Simulation summary

[r2SCAN meta-GGA] chromium niobium oxide CrNb2O6 (P42/mnm): mass density = 5.53 g/cc, energy relative to competing phases = 5 meV atom⁻¹, E_coh = 6.45 eV per atom
[r2SCAN+rVV10] amorphous In48Zn40Si12 oxide (remark: a learned potential made the glass): ρ = 5.887 g/cc, modulus of elasticity = 93.498 GPa, avg. CN of cations = 4.860, mean nearest-neighbour bond distance = 2.046 Å, formation energy = -1.874 eV per atom
[r2SCAN+rVV10] SnVSe4 (C2/m): mass density = 5.78 g/cc
[r2SCAN meta-GGA] lithium yttrium carbide LiYC (F-43m): mass density = 3.916 g/cc, average nearest-neighbor distance = 2.458 Å, lattice parameter a = 5.677 Å, ⟨dNN⟩ (Y site, 4-fold coordination) = 2.458 Å
[r2SCAN meta-GGA] thorium tin oxide Th3SnO8 (P2/c): mass density = 9.21 g/cc, energy relative to competing phases = 49 meV atom⁻¹, E_coh = 7.21 eV per atom
[r2SCAN meta-GGA] Ni-Ir compound Ni11Ir (P-3m1): mass density = 10.50 g/cc, energy relative to competing phases = 47 meV atom⁻¹, E_coh = 4.82 eV per atom, density of states at the Fermi level = 1.21 per eV per atom
[HSE06 hybrid DFT] beryllium gallium telluride BeGa2Te4 (I-4): mass density = 5.451 g/cc, average nearest-neighbor distance = 2.515 Å, lattice parameter a = 5.839 Å, cell parameter along the c axis = 11.77 Å, average distance from Ga to its 4 nearest neighbors = 2.639 Å
[r2SCAN meta-GGA] Mg-Cd-Hf-Pt compound Mg3CdHf4Pt6 (Pm): mass density = 13.14 g/cc, average nearest-neighbor distance = 2.716 Å, lattice parameter a = 7.799 Å, cell length b = 4.531 Å, cell parameter along the c axis = 7.864 Å, cell angle beta (conventional cell) = 109.7 °
[r2SCAN+rVV10] stannite Cu2CdSnS4 (I-42m): mass density = 4.83 g/cc, energy relative to competing phases = 7 meV atom⁻¹, E_coh = 3.70 eV per atom [observed: density = 4.77 g/cm³ (tetragonal, calculated from X-ray cell)]
[r2SCAN meta-GGA] Sc3VO (P4/mmm): mass density = 3.81 g/cc, energy relative to competing phases = 66 meV atom⁻¹, E_coh = 5.14 eV per atom, density of states at the Fermi level = 0.50 per eV per atom
[r2SCAN meta-GGA] LiAg2Zn (Fm-3m): mass density = 7.80 g/cc, energy relative to competing phases = -15 meV atom⁻¹, E_coh = 2.35 eV per atom, density of states at the Fermi level = 0.28 per eV per atom
[r2SCAN+rVV10] TiCu4As2P2 (P3m1): mass density = 6.21 g/cc, energy relative to competing phases = 32 meV atom⁻¹, density of states at the Fermi level = 0.38 per eV per atom
[r2SCAN+D3(BJ)] C10H12As2O4 (P-1): mass density = 1.914 g/cc, average nearest-neighbor distance = 1.234 Å, lattice parameter a = 5.668 Å, cell length b = 6.580 Å, cell parameter along the c axis = 8.533 Å, ⟨dNN⟩ (As site, 2-fold coordination) = 1.511 Å
[r2SCAN meta-GGA] lanthanum hafnium niobium oxide LaHfNbO5 (P42/m): mass density = 7.54 g/cc, energy relative to competing phases = 339 meV atom⁻¹, E_coh = 7.01 eV per atom
[r2SCAN meta-GGA] yttrium scandium telluride Y2ScTe4 (C2/m): mass density = 5.39 g/cc, energy relative to competing phases = 22 meV atom⁻¹, density of states at the Fermi level = 0.24 per eV per atom
[r2SCAN+rVV10] a-SiSe (atomic ratio Si:Se = 41:59) (remark: a learned potential made the glass): ρ = 3.25 g/cc
[r2SCAN meta-GGA] scandium nickel indium silicide Sc4Ni2InSi4 (C2/m): mass density = 4.81 g/cc, energy relative to competing phases = -8 meV atom⁻¹, E_coh = 5.06 eV per atom, density of states at the Fermi level = 0.31 per eV per atom
[r2SCAN+rVV10] a-Hf–Al–Ti–O (24.6 at.% Hf, 7.6 at.% Al, 2.4 at.% Ti and 65.4 at.% O) (remark: a learned potential made the glass): ρ = 7.957 g/cc, modulus of elasticity = 142.869 GPa, avg. CN of cations = 5.919, mean nearest-neighbour bond distance = 2.040 Å, formation energy = -3.594 eV per atom
[r2SCAN+rVV10] amorphous Sb30Si15Se55 (remark: a learned potential made the glass): ρ = 4.50 g/cc
[r2SCAN meta-GGA] Ca4As2BrI (R-3m): mass density = 3.617 g/cc, average nearest-neighbor distance = 3.005 Å, lattice parameter a = 4.348 Å, cell parameter along the c axis = 43.49 Å, d_avg (Ca site to first-shell neighbours) = 3.014 Å
[r2SCAN meta-GGA] nickel gallium silicide Ni16GaSi31 (I-43m): mass density = 5.00 g/cc, energy relative to competing phases = -1 meV atom⁻¹, E_coh = 4.98 eV per atom, density of states at the Fermi level = 0.25 per eV per atom
[r2SCAN meta-GGA] SrCaFeTaO6 (P21): mass density = 6.31 g/cc, energy relative to competing phases = 13 meV atom⁻¹, E_coh = 6.28 eV per atom
[r2SCAN+rVV10] a-Si–Y–La–O (26.7 at.% Si, 5.9 at.% Y, 2.1 at.% La and 65.3 at.% O) (remark: a learned potential made the glass): ρ = 3.002 g/cc, modulus of elasticity = 60.171 GPa, avg. CN of cations = 4.443, mean nearest-neighbour bond distance = 1.846 Å, formation energy = -3.152 eV per atom
[r2SCAN meta-GGA] MgPdAu6 (Fm-3m): mass density = 15.94 g/cc, energy relative to competing phases = 38 meV atom⁻¹, E_coh = 3.50 eV per atom, density of states at the Fermi level = 0.33 per eV per atom
[r2SCAN meta-GGA] Li3MgCd2Te3Br3 (Pmn21): mass density = 4.04 g/cc, energy relative to competing phases = 36 meV atom⁻¹, E_coh = 2.82 eV per atom
[r2SCAN+rVV10] amorphous Sb25Ga16Te53Se6 (remark: a learned potential made the glass): ρ = 5.590 g/cc, modulus of elasticity = 22.475 GPa, average coordination number Z = 2.823, mean nearest-neighbour bond distance = 2.764 Å, formation energy = -0.143 eV per atom
[a learned potential] a-GeAsSbTeSe (atomic ratio Ge:As:Sb:Te:Se = 26:6:10:24.4:33.6): ρ = 4.894 g/cc, number of atoms per unit volume = 31.619 atoms/nm³, MCN = 2.770
[r2SCAN meta-GGA] Ta-Mo-Os compound Ta2MoOs (Fm-3m): mass density = 16.60 g/cc, energy relative to competing phases = -85 meV atom⁻¹, E_coh = 7.87 eV per atom, density of states at the Fermi level = 0.25 per eV per atom
[r2SCAN+rVV10] a-Ta–Al–Hf–O (19.8 at.% Ta, 5.9 at.% Al, 5.3 at.% Hf and 69 at.% O) (remark: a learned potential made the glass): ρ = 7.353 g/cc, modulus of elasticity = 109.219 GPa, avg. CN of cations = 5.606, mean nearest-neighbour bond distance = 1.973 Å, formation energy = -3.156 eV per atom
[HSE06 hybrid DFT] manganese palladium chromium oxide Mn16PdCr7O32 (P1): mass density = 5.05 g/cc, energy relative to competing phases = 38 meV atom⁻¹
[r2SCAN+rVV10] zirconium titanium oxide Zr3TiO8 (P21): mass density = 5.53 g/cc
[r2SCAN meta-GGA] copper manganese selenide Cu3MnSe4 (I-42m): mass density = 5.54 g/cc